r2SCAN meta-GGA predicts that PbTa₃S₆ (space group #193) has a cell volume of 436.2 Å³, a number of atoms in the cell of 20 and a volume per atom of 21.81 Å³. r2SCAN meta-GGA predicts that In₄Sb₂S₉ (space group #11) has a volume of the conventional unit cell of 769.2 Å³ and a number of atoms in the cell of 30. r2SCAN+U predicts that Na₅Fe₄O₉ (space group #12) has a unit cell volume (36 atoms) of 390.6 Å³. r2SCAN meta-GGA predicts that CaMg₂GaN₃ (space group #186) has a unit cell volume of 176.4 Å³ and a number of formula units Z of 2. PET-OMAD-S (machine-learned potential) gives tetragonal AgInSe₂ a unit cell volume (16 atoms) of 437.0 Å³. r2SCAN meta-GGA predicts that Ba₂LaRuO₆ (space group #148) has a conventional cell volume (hexagonal axes) of 470.4 Å³ and a number of formula units Z of 3. GGA-PBEsol predicts that MnFe₂Ga (space group #139) has a unit cell volume of 89.55 Å³ and a number of atoms in the cell of 8. revPBE0 predicts that Cd₂Hg₂ZnSe₅ (space group #8) has a volume of the conventional unit cell (20 atoms) of 568.5 Å³. r2SCAN meta-GGA predicts that PbUO₄ (space group #15) has a cell volume V (24 atoms) of 388.3 Å³. r2SCAN meta-GGA gives Cr₃Mn (space group #123) a conventional cell volume of 53.96 Å³ and a number of atoms in the cell of 4. MS0 gives Mg₃HgS₄ (space group #215) a volume of the unit cell of 186.9 Å³ and a number of formula units Z of 1. r2SCAN+U gives Mg₄NiO₅ (space group #10) a unit cell volume of 570.0 Å³ and a number of atoms in the cell of 60.